DFT results

Task: estimate the DFT-r2SCAN result for DyCd5 (space group Cmmm).
Answer: conventional cell volume 271.6 Å³ and number of formula units Z 2

Q: What does DFT-PBEsol give for NiGaF6 (space group R-3) (remark: doubtful)?
A: The conventional cell volume (hexagonal axes, Z = 3) is 268.5 Å³.

Task: estimate the DFT-r2SCAN result for LaPd6Au (space group P4/mmm).
Answer: conventional cell volume 136.1 Å³ and number of formula units Z 1

Task: estimate the PET-OMAD-S (machine-learned potential) result for In3AsSb2 (space group P3m1).
Answer: conventional cell volume 194.6 Å³, number of atoms in the cell 6 and volume per atom 32.43 Å³

Task: estimate the DFT-r2SCAN result for Ni12Sn3As (space group P4/mmm).
Answer: conventional cell volume 195.0 Å³ and number of atoms in the cell 16

Q: What does DFT-r2SCAN give for Ho3Cu2Ga4 (space group P3m1)?
A: The conventional cell volume (Z = 2) is 347.4 Å³.

Task: estimate the PW91 result for L12 LiAl3.
Answer: conventional cell volume (Z = 1) 65.76 Å³

Task: estimate the DFT-r2SCAN result for TaCoAl (space group Imma).
Answer: conventional cell volume 164.1 Å³ and number of atoms in the cell 12

Q: What does DFT-r2SCAN give for K2CaZrS4 (space group P2/m)?
A: The conventional cell volume (8 atoms) is 198.6 Å³.

Task: estimate the r2SCAN+U+rVV10 result for FePa6Cl15 (space group I4/mmm).
Answer: conventional cell volume 1299 Å³ and number of atoms in the cell 44

Q: What does optB86b-vdW give for WCuPtNi (space group I-4m2)?
A: The conventional cell volume is 106.1 Å³ and the number of formula units Z is 2.

Q: What does DFT-r2SCAN give for W5Si (space group P4/nmm)?
A: The conventional cell volume (Z = 2) is 183.4 Å³ and the volume per atom is 15.28 Å³.